First-principles data

With r²SCAN+U, we obtain for Cu2TlNaF8 (I422) a largest spin moment within a sphere of 0.79 μB and a best other order less best altermagnet of -1.5 meV per magnetic atom. With r²SCAN with HSE06 band edges, we obtain for substitutional Mg on the Al site (Mg_Al) in Al2CuAgS4 (I-42m) a transition level above valence band (0/-1) of 0.25 eV and a transition level below conduction band (0/-1) of 2.33 eV. Calculations on substitutional Pm on the In site (Pm_In) in indium antimonate (InSbO4) (P21/c) with r²SCAN with HSE06 band edges yield a unpaired electrons outside 4f shells (charge +1) of 1 and a unpaired electrons outside 4f shells (charge 0) of 0.00. Calculations on substitutional Ta on the Hf site paired with substitutional Al on the Zr site (Ta_Hf–Al_Zr) in ordered Hf0.5Zr0.5O2 (Pc) (chemically ordered alloy) with r²SCAN (remark: some electrons of Al_Zr–Ta_Hf(-4) may be the host's own; some electrons of Ta_Hf(-3) may be the host's own) yield a binding energy (positive if they attract) (Al_Zr(-1) + Ta_Hf(-3) → Al_Zr–Ta_Hf(-4)) of -0.16 eV.